Calculated properties

Within r²SCAN, Ti₄GeC₂Bi [No. 187] is found to have a product of resistivity and electron mean free path along the least favourable axis of 43.9 ×10⁻¹⁶ Ω m².

Within r²SCAN+rVV10, Ba₂Au₅Bi₃ [No. 72] is found to have a product of resistivity and electron mean free path along the least favourable axis of 76.0 ×10⁻¹⁶ Ω m².

Within r²SCAN, SrIr2Al9 [P6/mmm] is found to have a product of resistivity and electron mean free path along the least favourable axis of 42.9 ×10⁻¹⁶ Ω m².

TiNbC₂ [No. 166] was studied in r²SCAN, where its product of resistivity and electron mean free path along the least favourable axis equals 10.3 ×10⁻¹⁶ Ω m².

Zn₃Ga₃Al [No. 176] was studied in r²SCAN, where its product of resistivity and electron mean free path along the least favourable axis equals 7.40 ×10⁻¹⁶ Ω m².

SrNi2B2 [Cmcm] was studied in r²SCAN, where its product of resistivity and electron mean free path along the least favourable axis equals 124 ×10⁻¹⁶ Ω m².

La₂MnIr₃Sb₄ [No. 115] was studied in r²SCAN, where its product of resistivity and electron mean free path along the least favourable axis equals 51.4 ×10⁻¹⁶ Ω m² and its transport spin polarization Pt equals 22 %.

MnAmSe₃ [No. 63] was studied in r²SCAN, where its product of resistivity and electron mean free path along the least favourable axis equals 37.3 ×10⁻¹⁶ Ω m² and its transport spin polarization Pt equals 100 %.

Within r²SCAN, Ba2TlIn [Amm2] is found to have a product of resistivity and electron mean free path along the least favourable axis of 66.9 ×10⁻¹⁶ Ω m².

Within r²SCAN+rVV10, BaLaPdS3 [Cmcm] is found to have a product of resistivity and electron mean free path along the least favourable axis of 87.6 ×10⁻¹⁶ Ω m².

V5B2P [I4/mcm] was studied in r²SCAN, where its product of resistivity and electron mean free path along the least favourable axis equals 24.3 ×10⁻¹⁶ Ω m².

Within r²SCAN, TiPdIn [No. 63] is found to have a product of resistivity and electron mean free path along the least favourable axis of 30.1 ×10⁻¹⁶ Ω m².